Simulation summary

[r²SCAN+rVV10] NiAs₂S₄ (P-1): ΔEf = -0.23 eV atom⁻¹
[r2SCAN] Zr₂RhSi (Pmc2₁): CIE L* = 80, CIELAB a* = 0.00, b* = 4, CIELAB chroma = 4
[r2SCAN] LuGaGe₂ (P4/mmm): average energy of a set of vacancies = 0.30 eV
[r²SCAN+rVV10] Y2SeS2 (Immm), at 300 K: 50% thermal conductivity accumulation frequency = 62 1/cm, 90% thermal conductivity accumulation frequency = 154 1/cm
[r2SCAN] UZr₃N₄ (P2/c): Zr–N nearest-neighbor distance = 2.29 angstrom, U–N nearest-neighbor distance = 2.35 angstrom
[r2SCAN] Ti₂PdGe₂ (C2/m): unscreened intraband plasma energy = 2.16 eV, lowest bare plasma energy over all polarisations = 1.97 eV, lowest-energy plasmon = 18.02 eV, solar-weighted absorptance of an optically thick sample = 46 %, daylight transmission at 10 nm thickness = 26 %, hyperbolic bandwidth = 0.00 eV
[r2SCAN] LaYPdAg (Amm2): reflectivity at 450 nm = 43 %, reflectivity at 550 nm = 48 %, reflectivity at 633 nm = 48 %, reflectivity at 650 nm = 48 %
[r²SCAN+rVV10] Ba₄InO₂ (Ima2): bulk elastic modulus = 27 GPa
[r2SCAN] NaNd₂OsO₆ (P2₁/c), (11-3)-oriented surface, terminated by O over 2 O, from the bulk band edges (remark: 4f levels left out): surface ionization potential = 4.91 eV
[HSE06 + spin-orbit coupling] alpha-hafnium nitride bromide, p-type carriers: (PF/τ)_max (300 K) = 6.6 ×10¹⁰ W/(m K² s), (PF/τ)_max (600 K) = 13 ×10¹⁰ W/(m K² s), (PF/τ)_max (900 K) = 18 ×10¹⁰ W/(m K² s)
[r²SCAN+rVV10] glassy S₅₀Ge₂₇Te₂₃ (remark: a learned potential made the glass; this method failed its lab check; its conductivities tend to be low): AF thermal conductivity at 300 K = 0.154 W m⁻¹ K⁻¹, thermal diffusivity at 300 K = 0.127 mm²/s
[r²SCAN + spin-orbit coupling] Ag2MgSnTe4 (I-42m), electrons (remark: The undoped crystal's own electrons and holes change the coefficient by 10 μV/K or more up to 10¹⁸ per cm³ at 600 K and up to 10¹⁹ at 900 K, and the second set's often at heavier doping and lower temperature too. Those values hang on the gap, and on giving electrons and holes the same relaxation time. r2SCAN usually makes a gap too narrow. HSE06 gives these bands a gap of 0.64 eV): (PF/τ)_max (300 K) = 4.4 ×10¹⁰ W/(m K² s), (PF/τ)_max (600 K) = 13 ×10¹⁰ W/(m K² s), (PF/τ)_max (900 K) = 23 ×10¹⁰ W/(m K² s)